Task: estimate the CHGNet 0.3.0 (machine-learned potential) result for LaO3Sb [R3m].
Answer: unit cell volume (hexagonal axes) 322.1 Å³ and number of formula units Z 3

Q: What does PET-OMAD-S (machine-learned potential) give for CsRbLi4Cl6 [C2/m]?
A: The unit cell volume is 554.0 Å³ and the number of formula units Z is 2.

Task: estimate the PBE result for Ge2Se2SnTe [Immm].
Answer: unit cell volume 313.4 Å³, number of formula units Z 2 and volume per atom 26.11 Å³

Q: What does SevenNet-0 (machine-learned potential) give for LaLi4O8Sb3 [I4mm]?
A: The unit cell volume (32 atoms) is 443.0 Å³.